First-principles data

1. MgCoP2O7 in C2: r²SCAN+U electric field gradient Vzz at Mg 1.42 ×10²¹ V/m², η of the EFG at Mg 0.04, absolute value of the nuclear quadrupole coupling constant of magnesium 6.81 MHz, highest-frequency Mg NQR line 2.04 MHz, electric field gradient Vzz at Co 10.6 ×10²¹ V/m², η of the EFG at Co 0.54
2. cubic Nb6PtRh in Pm-3, #200: DFT-r2SCAN electric field gradient Vzz at Nb 8.79 ×10²¹ V/m², η of the EFG at Nb 0.14, absolute value of the nuclear quadrupole coupling constant of niobium 68.0 MHz, highest-frequency Nb NQR line 11.3 MHz, electric field gradient Vzz at Rh 0.00 ×10²¹ V/m², electric field gradient Vzz at Pt 0.00 ×10²¹ V/m²
3. trigonal BrCeHI in P-3m1, #164: r²SCAN+rVV10 electric field gradient Vzz at H -0.37 ×10²¹ V/m², η of the EFG at H 0.00, absolute value of the nuclear quadrupole coupling constant of hydrogen 0.025 MHz, highest-frequency H NQR line 0.019 MHz, electric field gradient Vzz at I 7.17 ×10²¹ V/m², η of the EFG at I 0.07
4. cubic cobalt(II,III) sulfide (Co3S4) in Fd-3m, #227: DFT-r2SCAN electric field gradient Vzz at S 0.84 ×10²¹ V/m², η of the EFG at S 0.00, absolute value of the nuclear quadrupole coupling constant of sulfur 1.41 MHz, highest-frequency S NQR line 0.706 MHz
5. trigonal Ac3AlCu2O9 in P-3m1, #164: DFT-r2SCAN electric field gradient Vzz at Cu 0.23 ×10²¹ V/m², η of the EFG at Cu 0.00, absolute value of the nuclear quadrupole coupling constant of copper 1.25 MHz, highest-frequency Cu NQR line 0.625 MHz, electric field gradient Vzz at Al 0.105 ×10²¹ V/m², η of the EFG at Al 0.00
6. NaAl(CO3)(OH)2 in Imma: DFT-r2SCAN electric field gradient Vzz at C 2.87 ×10²¹ V/m², η of the EFG at C 0.46
7. rhombohedral BClEu2N2 in R-3m, #166: DFT-r2SCAN electric field gradient Vzz at Cl 0.14 ×10²¹ V/m², η of the EFG at Cl 0.00, absolute value of the nuclear quadrupole coupling constant of chlorine 0.269 MHz, highest-frequency Cl NQR line 0.134 MHz
8. monoclinic lead fluoride sulfate (Pb2(SO4)F2) in C2/c, #15: DFT-r2SCAN electric field gradient Vzz at F 0.97 ×10²¹ V/m², η of the EFG at F 0.65
9. monoclinic C2H6Te2 in C2/c, #15: r²SCAN+rVV10 electric field gradient Vzz at C 2.14 ×10²¹ V/m², η of the EFG at C 0.08, electric field gradient Vzz at Te -83.5 ×10²¹ V/m², η of the EFG at Te 0.42
10. tetragonal CrGaRh2 in I4/mmm, #139: DFT-r2SCAN electric field gradient Vzz at Rh 3.44 ×10²¹ V/m², η of the EFG at Rh 0.04, electric field gradient Vzz at Cr -0.61 ×10²¹ V/m², η of the EFG at Cr 0.59, absolute value of the nuclear quadrupole coupling constant of chromium 2.20 MHz, highest-frequency Cr NQR line 1.16 MHz
11. trigonal CoF6LiRu in P-31c, #163: r²SCAN+U electric field gradient Vzz at F 12.8 ×10²¹ V/m², η of the EFG at F 0.30
12. hexagonal Ag3GeMg2 in P6_3/mmc, #194: DFT-r2SCAN electric field gradient Vzz at Mg -0.86 ×10²¹ V/m², η of the EFG at Mg 0.00, absolute value of the nuclear quadrupole coupling constant of magnesium 4.14 MHz, highest-frequency Mg NQR line 1.24 MHz, electric field gradient Vzz at Ag -6.02 ×10²¹ V/m², η of the EFG at Ag 0.18
13. Cu2SnGeAs4 in I-4: DFT-r2SCAN electric field gradient Vzz at As -13.1 ×10²¹ V/m², η of the EFG at As 0.72, absolute value of the nuclear quadrupole coupling constant of arsenic 98.2 MHz, highest-frequency As NQR line 53.2 MHz
14. orthorhombic Ca2NTl in Cmcm, #63: DFT-r2SCAN electric field gradient Vzz at Tl 27.7 ×10²¹ V/m², η of the EFG at Tl 0.11, electric field gradient Vzz at N 1.72 ×10²¹ V/m², η of the EFG at N 0.73, absolute value of the nuclear quadrupole coupling constant of nitrogen 0.853 MHz, highest-frequency N NQR line 0.795 MHz
15. Zn4TeSe3 in P-43m: r²SCAN+rVV10 electric field gradient Vzz at Zn -0.048 ×10²¹ V/m², η of the EFG at Zn 0.00, absolute value of the nuclear quadrupole coupling constant of zinc 0.140 MHz, highest-frequency Zn NQR line 0.042 MHz, electric field gradient Vzz at Te 0.00 ×10²¹ V/m², electric field gradient Vzz at Se 4.72 ×10²¹ V/m²
16. tetragonal Ga3RhSc4 in P4/mmm, #123: DFT-r2SCAN electric field gradient Vzz at Rh -2.40 ×10²¹ V/m², η of the EFG at Rh 0.00
17. monoclinic BBaSe3 in C2/m, #12: r²SCAN+rVV10 electric field gradient Vzz at Ba -7.19 ×10²¹ V/m², η of the EFG at Ba 0.48, absolute value of the nuclear quadrupole coupling constant of barium 41.1 MHz, highest-frequency Ba NQR line 21.3 MHz, electric field gradient Vzz at B 2.11 ×10²¹ V/m², η of the EFG at B 0.51
18. monoclinic As2La4SSn in P2/m, #10: r²SCAN+rVV10 electric field gradient Vzz at Sn 6.12 ×10²¹ V/m², η of the EFG at Sn 0.24, electric field gradient Vzz at S -1.19 ×10²¹ V/m², η of the EFG at S 0.01, absolute value of the nuclear quadrupole coupling constant of sulfur 2.00 MHz, highest-frequency S NQR line 1.00 MHz
19. rhombohedral CrMg2S8Y3 in R-3m, #166: DFT-r2SCAN electric field gradient Vzz at Cr 0.72 ×10²¹ V/m², η of the EFG at Cr 0.01, absolute value of the nuclear quadrupole coupling constant of chromium 2.62 MHz, highest-frequency Cr NQR line 1.31 MHz
20. Ra3MnSn2O9 in P-3m1: r²SCAN+U electric field gradient Vzz at Mn 0.26 ×10²¹ V/m², η of the EFG at Mn 0.04, absolute value of the nuclear quadrupole coupling constant of manganese 2.09 MHz, highest-frequency Mn NQR line 0.627 MHz, electric field gradient Vzz at Sn -0.26 ×10²¹ V/m², η of the EFG at Sn 0.05
21. monoclinic AuCeCsS3 in P2_1/m, #11: r²SCAN+rVV10 electric field gradient Vzz at Cs -7.41 ×10²¹ V/m², η of the EFG at Cs 0.52, absolute value of the nuclear quadrupole coupling constant of cesium 0.615 MHz, highest-frequency Cs NQR line 0.128 MHz
22. tetragonal CoMnPt2 in P4/mmm, #123: DFT-r2SCAN electric field gradient Vzz at Mn -1.65 ×10²¹ V/m², η of the EFG at Mn 0.60, absolute value of the nuclear quadrupole coupling constant of manganese 13.2 MHz, highest-frequency Mn NQR line 3.73 MHz, electric field gradient Vzz at Co -4.17 ×10²¹ V/m², η of the EFG at Co 0.50
23. orthorhombic La4LiO8Rh in Cmmm, #65: DFT-r2SCAN electric field gradient Vzz at Li 0.42 ×10²¹ V/m², η of the EFG at Li 0.00, absolute value of the nuclear quadrupole coupling constant of lithium 0.401 MHz, highest-frequency Li NQR line 0.201 MHz, electric field gradient Vzz at Rh 13.9 ×10²¹ V/m², η of the EFG at Rh 0.19
24. orthorhombic CsCuSe2TeZr in Cmcm, #63: r²SCAN+rVV10 electric field gradient Vzz at Te 2.61 ×10²¹ V/m², η of the EFG at Te 0.01, electric field gradient Vzz at Se 7.14 ×10²¹ V/m², η of the EFG at Se 0.58
25. orthorhombic ClGdSe in Pmmn, #59: r²SCAN+rVV10 electric field gradient Vzz at Cl -3.33 ×10²¹ V/m², η of the EFG at Cl 0.68, absolute value of the nuclear quadrupole coupling constant of chlorine 6.58 MHz, highest-frequency Cl NQR line 3.54 MHz
26. KPaOS2 in P4/mmm: DFT-r2SCAN electric field gradient Vzz at K -0.09 ×10²¹ V/m², η of the EFG at K 0.00, absolute value of the nuclear quadrupole coupling constant of potassium 0.132 MHz, highest-frequency K NQR line 0.066 MHz, electric field gradient Vzz at Pa -40.5 ×10²¹ V/m², η of the EFG at Pa 0.00
27. trigonal FeO6PtSr in P312, #149: DFT-r2SCAN electric field gradient Vzz at Sr -6.62 ×10²¹ V/m², η of the EFG at Sr 0.11, absolute value of the nuclear quadrupole coupling constant of strontium 48.8 MHz, highest-frequency Sr NQR line 8.13 MHz, electric field gradient Vzz at Fe 2.25 ×10²¹ V/m², η of the EFG at Fe 0.35
28. hexagonal AlBi2Ti6 in P-62m, #189: DFT-r2SCAN electric field gradient Vzz at Al -2.01 ×10²¹ V/m², η of the EFG at Al 0.00, absolute value of the nuclear quadrupole coupling constant of aluminum 7.13 MHz, highest-frequency Al NQR line 2.14 MHz, electric field gradient Vzz at Bi 10.2 ×10²¹ V/m², η of the EFG at Bi 0.00
29. monoclinic Ge2NpO8Rb3 in C2/m, #12: r²SCAN+U electric field gradient Vzz at Ge -9.11 ×10²¹ V/m², η of the EFG at Ge 0.35, absolute value of the nuclear quadrupole coupling constant of germanium 43.2 MHz, highest-frequency Ge NQR line 7.12 MHz
30. CoPd4Pt in C2/m: DFT-r2SCAN electric field gradient Vzz at Co -0.78 ×10²¹ V/m², η of the EFG at Co 0.81, absolute value of the nuclear quadrupole coupling constant of cobalt 7.91 MHz, highest-frequency Co NQR line 1.58 MHz
31. tetragonal La2NNiPt in P4/mmm, #123: DFT-r2SCAN electric field gradient Vzz at La -25.5 ×10²¹ V/m², η of the EFG at La 0.13, absolute value of the nuclear quadrupole coupling constant of lanthanum 127 MHz, highest-frequency La NQR line 27.1 MHz, electric field gradient Vzz at Ni -5.02 ×10²¹ V/m², η of the EFG at Ni 0.00
32. monoclinic AgBr6K2Y in P2_1/c, #14: r²SCAN+rVV10 electric field gradient Vzz at K -0.66 ×10²¹ V/m², η of the EFG at K 0.26, absolute value of the nuclear quadrupole coupling constant of potassium 0.963 MHz, highest-frequency K NQR line 0.487 MHz, electric field gradient Vzz at Ag 1.55 ×10²¹ V/m², η of the EFG at Ag 0.98